formula	symmetry	measured	theory	remark	result
K4HgNp3O12	Im-3m, #229	-	r²SCAN+U	-	distance to the convex hull 10 meV atom⁻¹; crystal density 6.71 g/cm³
scheelite LiYF4	-	density = 3.99 g/cm³ (tetragonal, single crystal, undoped)	r²SCAN	-	distance to the convex hull 0.0 meV atom⁻¹; cohesive energy Ec 5.59 eV per atom; crystal density 4.00 g/cm³
Cs2Np2O7	C2/m, #12	-	r²SCAN+U	-	distance to the convex hull 0.0 meV atom⁻¹; crystal density 6.62 g/cm³
AgGaCr4Se8	F-43m, #216	-	r²SCAN	-	distance to the convex hull 0.0 meV atom⁻¹; cohesive energy Ec 3.62 eV per atom; crystal density 5.60 g/cm³
Cs2(NO2)(NO3)	Ima2, #46	-	r²SCAN	-	distance to the convex hull 10 meV atom⁻¹; cohesive energy Ec 3.82 eV per atom; crystal density 3.59 g/cm³
Mg4NCl5	C2/m, #12	-	r²SCAN+rVV10	-	distance to the convex hull 32 meV atom⁻¹; cohesive energy Ec 3.75 eV per atom; crystal density 2.63 g/cm³
Y3ONS2	C2/m, #12	-	r²SCAN	-	distance to the convex hull 7 meV atom⁻¹; cohesive energy Ec 6.39 eV per atom; crystal density 4.41 g/cm³
HoH2Br	R-3m, #166	-	r²SCAN+rVV10	4f levels left out	distance to the convex hull 0.0 meV atom⁻¹; crystal density 6.74 g/cm³
ZnGaF6	R-3, #148	-	r²SCAN	-	distance to the convex hull 82 meV atom⁻¹; cohesive energy Ec 3.54 eV per atom; crystal density 4.43 g/cm³
Mg4VO5	I4/m, #87	-	r²SCAN+U	-	distance to the convex hull 12 meV atom⁻¹; crystal density 3.99 g/cm³
Bi2PoO4Se	P4/mmm, #123	-	r²SCAN	-	distance to the convex hull 27 meV atom⁻¹; cohesive energy Ec 3.61 eV per atom; crystal density 9.58 g/cm³; energy of formation including the spin-orbit interaction -0.837 eV per atom
beta-SrCN2	-	-	r²SCAN	-	distance to the convex hull 0.0 meV atom⁻¹; cohesive energy Ec 5.73 eV per atom; crystal density 3.08 g/cm³
C11H22INO2	P2_1, #4	-	r²SCAN+rVV10	-	distance to the convex hull 117 meV atom⁻¹; cohesive energy Ec 4.26 eV per atom; crystal density 1.70 g/cm³; energy of formation including the spin-orbit interaction -0.258 eV per atom
SrAg2Se2	P-3m1	-	r²SCAN+rVV10	-	distance to the convex hull 12 meV atom⁻¹; cohesive energy Ec 3.75 eV per atom; crystal density 6.29 g/cm³
ordered Mg0.5Zn0.5Te	Pmn2_1, #31	-	r²SCAN+rVV10	-	distance to the convex hull 15 meV atom⁻¹; cohesive energy Ec 2.89 eV per atom; crystal density 4.67 g/cm³; energy of formation including the spin-orbit interaction -0.757 eV per atom
Li2ScBr5	Cm	-	r²SCAN+rVV10	-	distance to the convex hull 115 meV atom⁻¹; cohesive energy Ec 3.59 eV per atom; crystal density 2.89 g/cm³